| Compound | Method | Remark | Cahill-Pohl minimum thermal conductivity at 300 K [W/(m K)] | Cahill-Pohl minimum thermal conductivity at high temperature [W/(m K)] | Longitudinal speed of sound [km/s] | Transverse speed of sound [km/s] |
|---|---|---|---|---|---|---|
| lanthanum tantalum aluminum oxide glass (Ta/(La+Ta+Al) = 0.31, Al/(La+Ta+Al) = 0.25) | r2SCAN+rVV10 | a learned potential made the glass | 0.83 | 0.91 | 4.64 | 2.42 |
| SiC0.389 glass (2.301 g/cm3) | r2SCAN+rVV10 | a learned potential made the glass | 1.2 | 1.5 | 8.01 | 5.11 |
| IGTO glass (In:Sn:Ga = 75:15:10) | r2SCAN+rVV10 | a learned potential made the glass | 0.91 | 1.0 | 5.01 | 2.55 |
| HfSiON glass (21.4 at.% Hf, 13.1 at.% Si, 58.3 at.% O and 7.2 at.% N) | r2SCAN+rVV10 | a learned potential made the glass | 0.92 | 1.0 | 4.81 | 2.64 |
| amorphous Ge38Se62 | r2SCAN+rVV10 | a learned potential made the glass; its conductivities tend to be high | 0.31 | 0.31 | 2.51 | 1.39 |
| tantalum aluminum titanium oxide glass (Al/(Ta+Al+Ti) = 0.27, Ti/(Ta+Al+Ti) = 0.08) | r2SCAN+rVV10 | a learned potential made the glass | 0.87 | 0.96 | 4.53 | 2.50 |
| SiLaON glass (28.4 at.% Si, 8 at.% La, 53.5 at.% O and 10.2 at.% N) | r2SCAN+rVV10 | a learned potential made the glass | 1.0 | 1.1 | 5.58 | 3.11 |
| silicon aluminum zirconium oxide glass (Al/(Si+Al+Zr) = 0.36, Zr/(Si+Al+Zr) = 0.09) | r2SCAN+rVV10 | a learned potential made the glass | 1.1 | 1.3 | 6.07 | 3.44 |